DFT results

Compound & Space group & System & Theory & Result \\
\hline
LiPa$_{3}$O$_{8}$ & No. 221 & - & DFT (r2SCAN) & D$_{calc}$ 9.13 g/cm^3; ΔE vs. competing phases -32 meV/atom; crystal binding energy relative to isolated atoms 7.28 eV atom⁻¹ \\
CaIrAl$_{6}$ & No. 123 & - & DFT (r2SCAN) & average Ca Bader charge 1.35 e \\
rhombohedral perovskite lanthanum aluminum oxide & - & $\mathrm{N_{O}}$-$\mathrm{V_{La}}$ associate & hybrid DFT (HSE06) & M$_{tot}$ (q = +3) 1 μB; M$_{tot}$ (q = +2) 0 μB; M$_{tot}$ (q = +1) 1 μB; M$_{tot}$ (q = -3) 1 μB; M$_{tot}$ (q = -4) 0 μB \\
RbMnNpBr$_{6}$ & No. 163 & - & r2SCAN+U & average Bader volume of Rb 30.5 Å^3; average Bader volume of Mn 12.5 Å^3; average Bader volume of Np 22.6 Å^3; average Bader volume of Br 42.2 Å^3 \\
Sc$_{4}$PtCu$_{2}$Ag & No. 166 & - & DFT (r2SCAN) & Re ε$_{r}$ at 633 nm wavelength -4.4; dielectric loss factor ε″ at 633 nm wavelength 7.1 \\
Pb2SeTe & Pmm2 & +2.4% uniaxial strain along [010], other dimensions held & DFT (r2SCAN) & E$_{strain}$ 5.926 meV/atom; σ$_{uniaxial}$ (tensile > 0) 2.286 GPa \\
WMo3Se2S6 & P-6m2 & at 300 K & r2SCAN+rVV10 & median mean free path (MFP) of heat-conducting phonons 210 nm; median group velocity of heat-carrying phonons 3.2 km s⁻¹; median τ$_{ph}$ (heat carriers) 46 ps \\
LaCrAl$_{11}$ & No. 12 & - & DFT (r2SCAN) & closest Al–Al contact distance 2.63 Å; shortest Cr–Al distance 2.63 Å; shortest La–Al distance 3.29 Å \\